1L Bi2Te3/Al(110) by r²SCAN+rVV10 -> energy per unit area to separate the interface into unrelaxed slabs 0.663 J m-2, interlayer spacing at the contact 2.558 Å, contact work function 4.149 eV